{"compound": "Zr3Ti3Sn2Si", "space_group": "P-62m, No. 189", "method": "r²SCAN", "hull distance [meV per atom]": 0.0, "cohesive energy per atom [eV atom⁻¹]": 5.38, "density of states at the Fermi level [per eV per atom]": 0.53, "band value of the electronic specific heat coefficient [mJ/(mol K²)]": 11.34, "crystallographic density Dx [g/cc]": 6.36, "formation energy per atom including spin-orbit coupling [eV atom⁻¹]": -0.675}
{"compound": "Y2Cu4AgGa3", "space_group": "P-4m2", "method": "r²SCAN", "hull distance [meV per atom]": 56, "cohesive energy per atom [eV atom⁻¹]": 3.89, "density of states at the Fermi level [per eV per atom]": 0.55, "band value of the electronic specific heat coefficient [mJ/(mol K²)]": 12.9, "crystallographic density Dx [g/cc]": 7.22}
{"compound": "Ba2Ga3Sn", "space_group": "Pmm2, No. 25", "method": "r²SCAN", "hull distance [meV per atom]": 8, "cohesive energy per atom [eV atom⁻¹]": 3.28, "density of states at the Fermi level [per eV per atom]": 0.41, "band value of the electronic specific heat coefficient [mJ/(mol K²)]": 5.82, "crystallographic density Dx [g/cc]": 5.49, "formation energy per atom including spin-orbit coupling [eV atom⁻¹]": -0.642}
{"compound": "K3ZnF6", "space_group": "P-1", "method": "r²SCAN", "hull distance [meV per atom]": 11, "cohesive energy per atom [eV atom⁻¹]": 3.55, "density of states at the Fermi level [per eV per atom]": 0.37, "band value of the electronic specific heat coefficient [mJ/(mol K²)]": 8.6, "crystallographic density Dx [g/cc]": 3.04}